DFT results

Task: estimate the r2SCAN meta-GGA result for Sc₄GaBiN (#63).
Answer: average Bader volume of Sc 12.2 Å^3, average Bader volume of Ga 36.3 Å^3, average Bader volume of Bi 40.2 Å^3 and average Bader volume of N 14.1 Å^3

Q: What does r2SCAN+rVV10 give for Ag2Ga2TeSe3 (C2)?
A: The average Bader volume of Ag is 23.5 Å^3, the average Bader volume of Ga is 15.4 Å^3, the average Bader volume of Te is 37.3 Å^3 and the average Bader volume of Se is 30.5 Å^3.

Q: What does r2SCAN+rVV10 give for potassium hydrogen cyanamide (#19)?
A: The average Bader volume of K is 19.7 Å^3, the average Bader volume of C is 7.4 Å^3, the average Bader volume of N is 19.7 Å^3 and the average Bader volume of H is 3.0 Å^3.

Task: estimate the r2SCAN+rVV10 result for Ge₂SiAs₃ (#12).
Answer: average Bader volume of Ge 19.6 Å^3, average Bader volume of Si 15.2 Å^3 and average Bader volume of As 28.7 Å^3

Task: estimate the r2SCAN+U result for ε-titanium monoxide.
Answer: average Bader volume of Ti 10.8 Å^3 and average Bader volume of O 10.2 Å^3

Q: What does r2SCAN meta-GGA give for La4GeN2 (Cmcm)?
A: The average Bader volume of La is 23.7 Å^3, the average Bader volume of Ge is 33.7 Å^3 and the average Bader volume of N is 17.0 Å^3.

Task: estimate the r2SCAN meta-GGA result for Ti₄Pd₃Al₂ (#12).
Answer: average Bader volume of Ti 11.6 Å^3, average Bader volume of Pd 22.4 Å^3 and average Bader volume of Al 12.9 Å^3

Task: estimate the r2SCAN meta-GGA result for RbKV₂O₆ (#15).
Answer: average Bader volume of Rb 25.1 Å^3, average Bader volume of K 20.6 Å^3, average Bader volume of V 7.9 Å^3 and average Bader volume of O 19.3 Å^3

Task: estimate the r2SCAN meta-GGA result for Fe₁₃Si₃ (#38).
Answer: average Bader volume of Fe 11.2 Å^3 and average Bader volume of Si 13.2 Å^3

Q: What does r2SCAN+U give for aeschynite-type YCrWO₆?
A: The average Bader volume of Y is 12.0 Å^3, the average Bader volume of Cr is 7.7 Å^3, the average Bader volume of W is 8.6 Å^3 and the average Bader volume of O is 12.5 Å^3.

Q: What does r2SCAN meta-GGA give for Y₄CPS₂ (#10)?
A: The average Bader volume of Y is 14.7 Å^3, the average Bader volume of C is 22.3 Å^3, the average Bader volume of P is 28.4 Å^3 and the average Bader volume of S is 27.6 Å^3.

Q: What does r2SCAN meta-GGA give for Zr₂TaC₃ (#62)?
A: The average Bader volume of Zr is 11.1 Å^3, the average Bader volume of Ta is 11.6 Å^3 and the average Bader volume of C is 13.4 Å^3.